First-principles data

K2Te (space group #225) (at 4.5 GPa) was studied in GW (G0W0 from PBE), where its calculated bandgap equals 4.2 eV.
Na3Ca3GaP4 (space group #186) was studied in r²SCAN, where its theoretical density equals 2.50 g/cm3, its energy above the lowest-energy combination of other phases equals -30 meV atom⁻¹ and its cohesive energy per atom equals 3.32 eV atom⁻¹. Measurements on Na3Ca3GaP4 (phase not stated) find a density of 2.48 g/cm³ (200 K, hexagonal, X-ray density).
Within HSE06, BeInAlTe4 (space group #82) is found to have a calculated direct band gap of 1.92 eV.
Within PBEsol, LiCuGa2Te4 (space group #82) is found to have a ΔHf of -0.4 eV atom⁻¹.
MgO (space group #225) (-1.6% uniaxial deformation along [001]) was studied in PBEsol, where its lowest zone-center optical phonon frequency (negative if imaginary) equals 377.2 1/cm.
Mg4H5F3 (space group Imm2) was studied in PBEsol, where its hole effective mass mh* harmonically averaged over directions equals 1.243 m₀, its Hill-averaged shear modulus GH equals 38.15 GPa, its E_Hill equals 95.96 GPa, its maximum phonon frequency at Γ (simulation cell) equals 1446 1/cm, its formation energy referenced to the P42/mnm phases of MgF2 and MgH2 equals 23.56 meV atom⁻¹ and its ν_VRH equals 0.258.
Al4P3As (space group #160) was studied in r²SCAN, where its electron band mass equals 0.32 m₀.
Within r²SCAN+U, FeO (space group #11) is found to have a net spin moment of 0.0 μ_B/atom.
Within r²SCAN, SnSi7 (space group #160) (remark: doubtful: so small a gap may close between the k-points) is found to have a calculated bandgap of 0.0 eV.
Li3SbS4 (space group #121) was studied in r²SCAN+rVV10, where its theoretical density equals 2.77 g/cm3 and its cohesive energy per atom equals 3.38 eV atom⁻¹.
Within r²SCAN, orthorhombic MgSnN2 is found to have a V/N of 14 A^3/atom.
Within r²SCAN, Na2SiO3 (space group #36) (NM calculation) is found to have a ΔHf of -2.6 eV atom⁻¹. When Na2SiO3 (Cmc21) is measured, the formation enthalpy is -1520 kJ/mol (298 K).
Within r²SCAN+rVV10, Li2Mn(OH)6 (space group #159) (remark: the magnetic order is undecided) is found to have a maximum local magnetic moment of 2.55 μ_B, a Js of 0.00 T and a ferromagnetic stabilization energy relative to the lowest competing magnetic order of 0.0 meV per magnetic atom.
KNb(CN)3 (space group P-3m1) was studied in r²SCAN, where its net spin moment equals 0.0 μ_B/atom.
Within r²SCAN, YPt2In (space group #225) is found to have a theoretical density of 12.76 g/cm3, a cohesive energy per atom of 5.46 eV atom⁻¹ and a density of states at the Fermi energy of 0.42 per eV per atom.
Within PBE, the (010) surface of FeCoNi (space group Imm2) (8.8 Å film) (remark: doubtful: it includes the strain energy of another functional's geometry) is found to have a specific surface energy of 2.4 J m-2.
Within at 0 K, r²SCAN+rVV10, Ba(IO3)2 (space group #8) is found to have a maximum rij^S of 17.56 pm/V, a maximum clamped electro-optic figure of merit n³r of 115.8 pm/V and a best-direction ratio of clamped n³r to the dielectric constant along the field of 14.23 pm/V.
Within PBEsol, CuAu-ordered GaAlN2 (+0.8% biaxial strain parallel to (001)) is found to have a K0 of 189 GPa.
Ca3Fe2O5Br2 (space group #44) was studied in r²SCAN+U, where its calculated bandgap equals 2.7 eV.
Within r²SCAN, NaMgNiH6 (space group #216) is found to have a calculated bandgap of 0.0 eV.
Within PBE, ScRh3B2 (space group #191) is found to have a ΔHf of -0.7 eV atom⁻¹.
Mg2Cd (space group #139) was studied in r²SCAN, where its α_sol (flat surface) equals 12 %, its −ε1/ε2 at 633 nm equals 2.66, its optical reflectivity at a wavelength of 633 nm equals 89 %, its visible light transmittance of a film 10 nm thick equals 21 %, its polarization contrast in reflectance at 633 nm equals 3 points and its plasma frequency anisotropy ωp,mid/ωp,max along the principal axes equals 0.95.
Within revTPSS, HfNb3Mo2C3 (space group #156) is found to have a calculated bandgap of 0.0 eV.
Within a learned potential, Reuss's bound at 300 K, on a structure that the potential relaxed and DFT didn't, LiZn2FeO4 (space group I4/mmm) is found to have a Reuss bulk modulus at 300 K from a machine-learning interatomic potential of 160.8 GPa.